When Ba3FeTa2O9 (barium iron tantalum oxide) (No. 12) is calculated with r2SCAN+U, the electron effective mass mn* (density of states) is 0.89 m_0, the effective density of states for electrons at T = 300 K is 2.1e+19 per cm³, the spacing of the two lowest conduction bands in the spin channel of the CBM is 0.10 eV, the effective mass (holes) is 8.2 m_0, the valence-band density-of-states effective mass is 11 m_0 and the effective density of states in the valence band at 300 K is 9.6e+20 per cm³.